DFT results

GGA-PBE run on CuAu-ordered InGaP2 in P-4m2 finished: cell volume = 94.17 Å³, number of formula units Z = 1
r²SCAN run on Ba2CaHg in P4/mmm finished: cell volume (Z = 1) = 180.8 Å³
PET-MAD-S 1.6 (machine-learned potential) run on GeSi₅ in Imm2, #44 finished: cell volume (Z = 2) = 246.6 Å³, volume per atom = 20.55 Å³
r²SCAN+rVV10 run on In₂Te₂Se in Cc, #9 finished: cell volume = 670.4 Å³, number of formula units Z = 4
r²SCAN run on Pt₂Si in P6₃/mmc, #194 finished: cell volume (Z = 2) = 89.82 Å³
r²SCAN+rVV10 run on Hg₆SiAs₂Te₂F₆ in P3m1, #156 finished: cell volume = 417.4 Å³, number of atoms in the cell = 17, volume per atom = 24.55 Å³
vdW-DF-cx run on Bi₂Sr₂Se₅ in P3̄m1, #164 finished: cell volume (9 atoms) = 262.2 Å³, volume per atom = 29.13 Å³
r²SCAN+rVV10 run on HfLi₂P₂ in P4̄m2, #115 finished: cell volume (5 atoms) = 97.85 Å³
GGA-PBEsol run on Cs₆B₂SO₅ in Pm, #6 finished: cell volume (Z = 1) = 451.8 Å³
GGA-PBEsol run on Pt₆TiIn in P4/mmm, #123 finished: cell volume (8 atoms) = 122.8 Å³
r²SCAN run on Pd₂Sr₃P₃ in P6̄2m, #189 finished: cell volume (8 atoms) = 195.0 Å³
rVV10 run on GaFeMnV in F4̄3m, #216 finished: cell volume = 193.5 Å³, number of atoms in the cell = 16
r²SCAN run on α-TiO in C2/m, #12 finished: cell volume (20 atoms) = 215.0 Å³, volume per atom = 10.75 Å³
rev-vdW-DF2 run on Ni₃Ta in Pm3̄m, #221 finished: cell volume = 49.07 Å³, number of formula units Z = 1, volume per atom = 12.27 Å³
PW91 run on Nb₂VGeSi₅ in I4mm, #107 finished: cell volume = 262.5 Å³, number of atoms in the cell = 18
GGA-PBE run on NiLa₂S₄ in I4/mmm, #139 finished: cell volume (Z = 2) = 324.9 Å³
SOGGA11 run on Cd3MgS2Se2 in Cmmm finished: cell volume = 338.1 Å³, number of formula units Z = 2
r²SCAN run on Rb₃ClBr₂ in Immm, #71 finished: cell volume = 476.7 Å³, number of formula units Z = 2
r²SCAN+rVV10 run on ULa₂K₃Se₆ in C2/m, #12 finished: cell volume = 753.8 Å³, number of formula units Z = 2
r²SCAN run on BeNaRbF₄ in P3m1, #156 finished: cell volume = 197.7 Å³, number of formula units Z = 2
PET-OMat-S (machine-learned potential) run on tetragonal InTe in I4/mcm finished: cell volume (Z = 8) = 540.5 Å³
r²SCAN run on ordered Ba₀.₅Ca₀.₅SnO₃ in Amm2, #38 finished: cell volume = 271.9 Å³, number of atoms in the cell = 20, volume per atom = 13.60 Å³
r²SCAN+U run on Pu₂CeO₄ in Fd3̄m, #227 finished: cell volume = 1009 Å³, number of formula units Z = 8
PET-OMat-S (machine-learned potential) run on Ni₃C in P6₃22, #182 finished: cell volume = 78.23 Å³, number of formula units Z = 2
GGA-PBE run on EuK₂SiSe₅ in P2₁/c, #14 finished: cell volume = 1055 Å³, number of atoms in the cell = 36
HSE run on K3ScF6 in C2/m finished: cell volume (Z = 2) = 355.8 Å³
SevenNet-l3i5 (machine-learned potential) run on HfTiNbCu in P4mm (remark: doubtful: it relaxed to a cell whose proportions differ from the given one's by over 8%) finished: cell volume (Z = 1) = 69.23 Å³, volume per atom = 17.31 Å³
r²SCAN+U run on Ni₂Ca₂O₅ in Pbam, #55 finished: cell volume = 200.3 Å³, number of atoms in the cell = 18
HSE run on AlNiCo₂ in P4/mmm, #123 finished: cell volume (Z = 1) = 46.87 Å³, volume per atom = 11.72 Å³
r²SCAN run on Y2CoRh2Ge in C2/m finished: cell volume (Z = 2) = 203.4 Å³, volume per atom = 16.95 Å³
GGA-PBE run on Ga₈FeDy₂ in P4/mmm, #123 finished: cell volume = 201.1 Å³, number of atoms in the cell = 11, volume per atom = 18.28 Å³
GGA-PBEsol run on Co₂Zr₈N in C2/m, #12 finished: cell volume (Z = 2) = 401.2 Å³